DFT results

Tl₂BaTcBr₈ (space group P2/m)
functional: r²SCAN+rVV10
net moment per formula unit: 0.00 μB

Mn₂GeSe₅ (space group P-1)
functional: HSE06+D3
remark: the magnetic order is undecided
total spin moment per formula unit: 0.00 μB

LiMnSb (space group P4/nmm)
functional: r2SCAN meta-GGA
remark: not the ground state
net magnetic moment: 4.93 μB per formula unit

Ce2O2Te (space group P-3m1)
functional: r2SCAN meta-GGA
remark: another spin order may be lower
net magnetic moment per formula unit: 2.0 μB

rock-salt CrN
functional: DFT-LDA
remark: not the ground state
total spin moment: 1.53 μB/formula unit

Ca₄Fe₆ReO₁₆ (space group Fmm2)
functional: PBE+U
remark: another spin order may be lower
net moment: 1.00 μB per formula unit

FeMn (space group Pm-3m)
functional: DFT-LDA
remark: other calculations of this phase find no net moment
total magnetic moment: 3.03 μB/formula unit

Ga₇GeO₁₂ (space group R-3)
functional: r2SCAN meta-GGA
total magnetic moment: 0.00 μB/formula unit

CuRuF7 (space group Imma)
functional: r2SCAN meta-GGA
total magnetic moment per formula unit: 0.00 μB

CuNbO₃F (space group P-1)
functional: r2SCAN meta-GGA
net moment: 0.00 μB per formula unit

CsSn7Se8S6 (space group R-3)
functional: r²SCAN+rVV10
net moment: 0.00 μB per formula unit

RbK₅Si₁₂O₂₇ (space group P321)
functional: r²SCAN+rVV10
magnetic moment per formula unit: 0.00 μB

Suzuki-type Na₆CdCl₈
functional: HSE06 hybrid DFT
net moment: 0.00 μB per formula unit

FeCoB2 (space group Imma)
functional: DFT (PBEsol)
remark: another spin order may be lower
magnetic moment: 1.28 μB per formula unit

Sc8RhAu2 (space group C2/m)
functional: r2SCAN meta-GGA
net magnetic moment per formula unit: 0.93 μB

Mn₃Ge (space group Pm-3m)
functional: DFT-LDA
remark: other calculations of this phase find no net moment
magnetic moment: 4.73 μB per formula unit

Ni₃Cu (space group P4/mmm)
functional: HSE06 hybrid DFT
remark: other calculations of this phase find no net moment
net magnetic moment: 2.02 μB/formula unit

Mg₁₄BeAl (space group P4/mmm)
functional: r2SCAN meta-GGA
magnetic moment: 0.00 μB per formula unit

MnNiO₂ (space group Cmmm)
functional: DFT (PBEsol)
remark: another spin order may be lower
magnetic moment per formula unit: 4.40 μB

NiGaO₃ (space group Imma)
functional: r²SCAN+U
magnetic moment: 1.0 μB/formula unit

La₂Y₇HgN₉ (space group P4/mmm)
functional: r2SCAN meta-GGA
magnetic moment: 0.00 μB per formula unit

Ag₃In(PO₄)₂ (space group C2/m)
functional: r2SCAN meta-GGA
net magnetic moment: 0.00 μB per formula unit

HfVS₃Se (space group Pm)
functional: rVV10
remark: another spin order may be lower
total magnetic moment: 1.03 μB per formula unit

KTaW₂Si₆N₁₂ (space group P-62m)
functional: r2SCAN meta-GGA
net moment: 0.00 μB per formula unit

RbLiF2 (space group C2/c)
functional: r2SCAN meta-GGA
magnetic moment per formula unit: 0.00 μB

La₅Ag₂Si₂ (space group Cmce)
functional: r2SCAN meta-GGA
total spin moment: 0.00 μB per formula unit

VCrCoSi (space group F-43m)
functional: r2SCAN meta-GGA
net magnetic moment: 0.00 μB/formula unit

Ti2Pd5 (space group C2/c)
functional: r2SCAN meta-GGA
total magnetic moment per formula unit: 0.00 μB

Ba2Ga2O5 (space group Pbca)
functional: r2SCAN meta-GGA
magnetic moment per formula unit: 0.00 μB

Sr₅In₃ (space group I4/mcm)
functional: r2SCAN meta-GGA
remark: the magnetic order is undecided
magnetic moment: 0.31 μB per formula unit

Li₂CuMoWO₈ (space group P1)
functional: PW91
remark: another spin order may be lower
total magnetic moment: 1.00 μB/formula unit

FeMn₃Al₄ (space group P4/mmm)
functional: r²SCAN+SOC
net magnetic moment per formula unit: 8.61 μB